Simulation summary

With r²SCAN, we obtain for Mg2SiO4 [I-42d] a cell volume (Z = 4) of 309.8 Å³.

Calculations on monoclinic Nb₅S₈ [C2/m] with r²SCAN+rVV10 yield a cell volume of 474.2 Å³ and a number of atoms in the cell of 26.

With r²SCAN, we obtain for Ce2In [P63/mmc] a cell volume (6 atoms) of 182.2 Å³.

Calculations on Sn4Si7C [P3m1] with PET-MAD-S 1.6 (machine-learned potential) yield a cell volume of 278.1 Å³ and a number of formula units Z of 1.

With PET-OMat-S (machine-learned potential), we obtain for monoclinic Au₄HfSc [C2/m] a cell volume (Z = 2) of 223.9 Å³.

With r²SCAN, we obtain for rhombohedral BaI₂O₆ [R3] a cell volume (hexagonal axes) of 534.9 Å³ and a number of atoms in the cell of 27.

With LDA, we obtain for cubic AlCo₂Mn [Fm-3m] a cell volume (Z = 4) of 171.9 Å³.

With r²SCAN, we obtain for orthorhombic BeF₄Li₂ [Pbam] a cell volume of 112.1 Å³ and a number of atoms in the cell of 14.

Calculations on trigonal Mo₄NbZr [P-3m1] with HSEsol yield a cell volume of 97.56 Å³, a number of atoms in the cell of 6 and a volume per atom of 16.26 Å³.

With HSE, we obtain for orthorhombic B₂EuO₄ [Pccn] a cell volume of 645.1 Å³, a number of formula units Z of 8 and a volume per atom of 11.52 Å³.

With LDA, we obtain for rhombohedral AlGa₂InO₆ [R3] a cell volume (hexagonal axes, 30 atoms) of 295.4 Å³.

With r²SCAN+rVV10, we obtain for orthorhombic CsHoS₄Si [P2₁2₁2₁] a cell volume (Z = 4) of 732.5 Å³.

Calculations on orthorhombic CuLaO₃Rb [Imm2] with GGA-PBEsol yield a cell volume (Z = 2) of 182.6 Å³.

Calculations on BaCa5I6F6 [Pmm2] with vdW-DF3-opt2 yield a cell volume (18 atoms) of 443.2 Å³.

Calculations on hexagonal N₃TaTiV [P-6] with SevenNet-0 (machine-learned potential) yield a cell volume (6 atoms) of 64.59 Å³.

With r²SCAN, we obtain for BaSr8Au4 [C2/m] a cell volume (Z = 2) of 1146 Å³.